Calculated properties

Task: estimate the r2SCAN result for Y3CSb (Cmmm).
Answer: resistivity times mean free path along worst axis 33.2 ×10⁻¹⁶ Ω m²

Task: estimate the r2SCAN result for U3Np2P2 (C2/m).
Answer: resistivity times mean free path along worst axis 86.3 ×10⁻¹⁶ Ω m²

Task: estimate the r2SCAN+rVV10 result for Ba2Ag3AuSb4 (P-4m2).
Answer: resistivity times mean free path along worst axis 70.2 ×10⁻¹⁶ Ω m²

Q: What does r2SCAN+rVV10 give for Ba8PdBi5 (I-4)?
A: The resistivity times mean free path along worst axis is 62.7 ×10⁻¹⁶ Ω m².

Task: estimate the r2SCAN result for Ca4Ag2O (I4/mmm).
Answer: resistivity times mean free path along worst axis 116 ×10⁻¹⁶ Ω m²

Q: What does r2SCAN give for NdCo2As2 (I4/mmm)?
A: The resistivity times mean free path along worst axis is 19.6 ×10⁻¹⁶ Ω m² and the spin polarisation of current is 34 %.

Q: What does r2SCAN give for V3Cr2Ga (P4/mmm)?
A: The resistivity times mean free path along worst axis is 167 ×10⁻¹⁶ Ω m².

Q: What does r2SCAN+rVV10 give for La6Au2PN (P2_1/c)?
A: The resistivity times mean free path along worst axis is 39.3 ×10⁻¹⁶ Ω m².

Q: What does r2SCAN give for TiV2Mo2 (Cmcm)?
A: The resistivity times mean free path along worst axis is 12.6 ×10⁻¹⁶ Ω m² and the spin polarisation of current is 3 %.

Q: What does r2SCAN give for WRu7 (P-6m2)?
A: The resistivity times mean free path along worst axis is 8.77 ×10⁻¹⁶ Ω m².

Q: What does r2SCAN give for Nb2RhZn (P4/mmm)?
A: The resistivity times mean free path along worst axis is 10.7 ×10⁻¹⁶ Ω m².

Q: What does r2SCAN give for Y8Si3PS4 (R-3m)?
A: The resistivity times mean free path along worst axis is 42.3 ×10⁻¹⁶ Ω m².

Q: What does r2SCAN give for YbHgSn (P6_3mc)?
A: The resistivity times mean free path along worst axis is 93.3 ×10⁻¹⁶ Ω m².

Task: estimate the r2SCAN result for NbCoIrGa (I-4m2).
Answer: resistivity times mean free path along worst axis 70.6 ×10⁻¹⁶ Ω m²

Q: What does r2SCAN+rVV10 give for InZrTe2 (P-3m1)?
A: The resistivity times mean free path along worst axis is 39.2 ×10⁻¹⁶ Ω m².

Q: What does r2SCAN give for Y5Ir2In4 (Pbam)?
A: The resistivity times mean free path along worst axis is 37.4 ×10⁻¹⁶ Ω m².

Task: estimate the r2SCAN result for ScMgSn2 (I4/mmm).
Answer: resistivity times mean free path along worst axis 13.3 ×10⁻¹⁶ Ω m²

Q: What does r2SCAN give for HfZr2Al (P4/mmm)?
A: The resistivity times mean free path along worst axis is 16.3 ×10⁻¹⁶ Ω m².

Q: What does r2SCAN give for Ti2CuZn6 (Cmmm)?
A: The resistivity times mean free path along worst axis is 21.5 ×10⁻¹⁶ Ω m².

Task: estimate the r2SCAN result for ScZrGe4 (Amm2).
Answer: resistivity times mean free path along worst axis 40.8 ×10⁻¹⁶ Ω m²

Q: What does r2SCAN give for BiAlAsO6 (P-31c)?
A: The resistivity times mean free path along worst axis is 31.2 ×10⁻¹⁶ Ω m².

Q: What does r2SCAN give for Sr2Pd2Cu (Immm)?
A: The resistivity times mean free path along worst axis is 25.7 ×10⁻¹⁶ Ω m².

Q: What does r2SCAN give for ZrRuB4 (Cmmm)?
A: The resistivity times mean free path along worst axis is 19.1 ×10⁻¹⁶ Ω m².

Task: estimate the r2SCAN result for SmNi2P2 (I4/mmm).
Answer: resistivity times mean free path along worst axis 16.5 ×10⁻¹⁶ Ω m²